Calculated properties

| compound | space group | theory | result |
|---|---|---|---|
| LaY2Au | Pnma, No. 62 | r2SCAN meta-GGA | electric field gradient (EFG) V_zz at lanthanum nuclei -9.48 ×10²¹ V/m²; EFG asymmetry (La) 0.47; abs(C_Q) for La 47.2 MHz; highest NQR transition frequency for La 9.89 MHz; electric field gradient (EFG) V_zz at yttrium nuclei 5.46 ×10²¹ V/m²; EFG asymmetry (Y) 0.57 |
| CsAgRu2O8 | R-3, No. 148 | r2SCAN meta-GGA | electric field gradient (EFG) V_zz at ruthenium nuclei 4.02 ×10²¹ V/m²; EFG asymmetry (Ru) 0.00; abs(C_Q) for Ru 44.8 MHz; highest NQR transition frequency for Ru 13.4 MHz |
| YTaIr2Al | I-4m2, No. 119 | r2SCAN meta-GGA | electric field gradient (EFG) V_zz at aluminum nuclei 0.78 ×10²¹ V/m²; EFG asymmetry (Al) 0.00; abs(C_Q) for Al 2.75 MHz; highest NQR transition frequency for Al 0.824 MHz |
| Cu2Au3Zn4 | Immm, No. 71 | r2SCAN meta-GGA | electric field gradient (EFG) V_zz at copper nuclei -1.09 ×10²¹ V/m²; EFG asymmetry (Cu) 0.55; abs(C_Q) for Cu 5.78 MHz; highest NQR transition frequency for Cu 3.03 MHz; electric field gradient (EFG) V_zz at zinc nuclei 4.10 ×10²¹ V/m²; EFG asymmetry (Zn) 0.98 |
| PbN2I2 | C2/m, No. 12 | r2SCAN+rVV10 | electric field gradient (EFG) V_zz at iodine nuclei 1.63 ×10²¹ V/m²; EFG asymmetry (I) 0.24; abs(C_Q) for I 27.1 MHz; highest NQR transition frequency for I 8.05 MHz |
| C12H15NO4 | P-1 | r2SCAN+rVV10 | electric field gradient (EFG) V_zz at nitrogen nuclei -1.87 ×10²¹ V/m²; EFG asymmetry (N) 0.96; abs(C_Q) for N 0.925 MHz; highest NQR transition frequency for N 0.915 MHz |
| Ca2Ni3AgSb4 | P-4m2, No. 115 | r2SCAN meta-GGA | electric field gradient (EFG) V_zz at calcium nuclei 0.74 ×10²¹ V/m²; EFG asymmetry (Ca) 0.40; abs(C_Q) for Ca 0.729 MHz; highest NQR transition frequency for Ca 0.154 MHz; electric field gradient (EFG) V_zz at silver nuclei -0.73 ×10²¹ V/m²; EFG asymmetry (Ag) 0.00 |
| C15H9BrN6O8 | P-1, No. 2 | r2SCAN+rVV10 | electric field gradient (EFG) V_zz at bromine nuclei -0.90 ×10²¹ V/m²; EFG asymmetry (Br) 0.48; abs(C_Q) for Br 6.70 MHz; highest NQR transition frequency for Br 3.48 MHz |
| CsPO2Cl2 | Pnma | r2SCAN meta-GGA | electric field gradient (EFG) V_zz at oxygen nuclei 7.64 ×10²¹ V/m²; EFG asymmetry (O) 0.15; abs(C_Q) for O 4.73 MHz; highest NQR transition frequency for O 1.41 MHz |
| Mg14ZnMnO16 | P4/mmm, No. 123 | r2SCAN+U | electric field gradient (EFG) V_zz at zinc nuclei 0.011 ×10²¹ V/m²; EFG asymmetry (Zn) 0.07; abs(C_Q) for Zn 0.033 MHz; highest NQR transition frequency for Zn 0.010 MHz; electric field gradient (EFG) V_zz at manganese nuclei -1.89 ×10²¹ V/m²; EFG asymmetry (Mn) 0.00 |
| ZrTi2AgC | P4/mmm, No. 123 | r2SCAN meta-GGA | electric field gradient (EFG) V_zz at zirconium nuclei -19.1 ×10²¹ V/m²; EFG asymmetry (Zr) 0.00; abs(C_Q) for Zr 81.3 MHz; highest NQR transition frequency for Zr 24.4 MHz; electric field gradient (EFG) V_zz at titanium nuclei -12.6 ×10²¹ V/m²; EFG asymmetry (Ti) 0.00 |
| RbNaInCl3 | P2_1/m, No. 11 | r2SCAN+rVV10 | electric field gradient (EFG) V_zz at rubidium nuclei 1.00 ×10²¹ V/m²; EFG asymmetry (Rb) 0.22; abs(C_Q) for Rb 3.22 MHz; highest NQR transition frequency for Rb 1.62 MHz; electric field gradient (EFG) V_zz at sodium nuclei 0.76 ×10²¹ V/m²; EFG asymmetry (Na) 0.64 |
| La2CoIr4As3 | P-4m2 | r2SCAN meta-GGA | electric field gradient (EFG) V_zz at lanthanum nuclei -2.06 ×10²¹ V/m²; abs(C_Q) for La 10.2 MHz; highest NQR transition frequency for La 2.11 MHz; electric field gradient (EFG) V_zz at cobalt nuclei -4.74 ×10²¹ V/m²; EFG asymmetry (Co) 0.00 |
| Ca2AgBi | P4/mmm, No. 123 | r2SCAN+rVV10 | electric field gradient (EFG) V_zz at bismuth nuclei -26.0 ×10²¹ V/m²; EFG asymmetry (Bi) 0.00; abs(C_Q) for Bi 265 MHz; highest NQR transition frequency for Bi 44.1 MHz |
| ZrNi5Sb | P4/mmm, No. 123 | r2SCAN meta-GGA | electric field gradient (EFG) V_zz at zirconium nuclei 1.37 ×10²¹ V/m²; EFG asymmetry (Zr) 0.00; abs(C_Q) for Zr 5.82 MHz; highest NQR transition frequency for Zr 1.75 MHz; electric field gradient (EFG) V_zz at antimony nuclei 1.07 ×10²¹ V/m²; EFG asymmetry (Sb) 0.00 |
| Ca2PoF2 | I4/mmm, No. 139 | r2SCAN meta-GGA | electric field gradient (EFG) V_zz at fluorine nuclei -0.24 ×10²¹ V/m²; EFG asymmetry (F) 0.00 |
| CaCuAu3 | I4mm, No. 107 | r2SCAN meta-GGA | electric field gradient (EFG) V_zz at calcium nuclei 1.76 ×10²¹ V/m²; EFG asymmetry (Ca) 0.00; abs(C_Q) for Ca 1.74 MHz; highest NQR transition frequency for Ca 0.373 MHz; electric field gradient (EFG) V_zz at copper nuclei -5.00 ×10²¹ V/m²; EFG asymmetry (Cu) 0.00 |
| Cs3K2AgBi2 | R-3m | r2SCAN+rVV10 | electric field gradient (EFG) V_zz at potassium nuclei 0.96 ×10²¹ V/m²; EFG asymmetry (K) 0.00; abs(C_Q) for K 1.40 MHz; highest NQR transition frequency for K 0.698 MHz; electric field gradient (EFG) V_zz at silver nuclei -20.6 ×10²¹ V/m²; EFG asymmetry (Ag) 0.00 |
| NaZnInCl4 | P21/m | r2SCAN+rVV10 | electric field gradient (EFG) V_zz at sodium nuclei -0.43 ×10²¹ V/m²; EFG asymmetry (Na) 0.85; abs(C_Q) for Na 1.08 MHz; highest NQR transition frequency for Na 0.600 MHz; electric field gradient (EFG) V_zz at zinc nuclei -1.13 ×10²¹ V/m²; EFG asymmetry (Zn) 0.65 |
| Cu4TeSe2S | I-4, No. 82 | r2SCAN meta-GGA | electric field gradient (EFG) V_zz at copper nuclei 3.85 ×10²¹ V/m²; EFG asymmetry (Cu) 0.66; abs(C_Q) for Cu 20.5 MHz; highest NQR transition frequency for Cu 11.0 MHz; electric field gradient (EFG) V_zz at tellurium nuclei -4.97 ×10²¹ V/m²; EFG asymmetry (Te) 0.00 |
| Ni-struvite (NH4NiPO4·6H2O) | - | r2SCAN+U+rVV10 | electric field gradient (EFG) V_zz at nitrogen nuclei -0.63 ×10²¹ V/m²; EFG asymmetry (N) 0.84; abs(C_Q) for N 0.310 MHz; highest NQR transition frequency for N 0.298 MHz; electric field gradient (EFG) V_zz at nickel nuclei 2.55 ×10²¹ V/m²; EFG asymmetry (Ni) 0.09 |
| Sr3Au3Si | C2/m, No. 12 | r2SCAN meta-GGA | electric field gradient (EFG) V_zz at silicon nuclei 0.96 ×10²¹ V/m² |
| TiTaRhAu | P4mm, No. 99 | r2SCAN meta-GGA | electric field gradient (EFG) V_zz at titanium nuclei 1.31 ×10²¹ V/m²; EFG asymmetry (Ti) 0.00; abs(C_Q) for Ti 7.80 MHz; highest NQR transition frequency for Ti 1.67 MHz; electric field gradient (EFG) V_zz at tantalum nuclei 9.64 ×10²¹ V/m²; EFG asymmetry (Ta) 0.00 |
| AuInS2 | Ibam, No. 72 | r2SCAN+rVV10 | electric field gradient (EFG) V_zz at indium nuclei -7.40 ×10²¹ V/m²; EFG asymmetry (In) 0.16; abs(C_Q) for In 138 MHz; highest NQR transition frequency for In 23.0 MHz; electric field gradient (EFG) V_zz at sulfur nuclei -3.47 ×10²¹ V/m²; EFG asymmetry (S) 0.09 |